Computed values

Q: What does r2SCAN+U give for TlCuOsO5 in C2/c?
A: The D(EF) with spin-orbit interaction is 0.13 per eV per atom.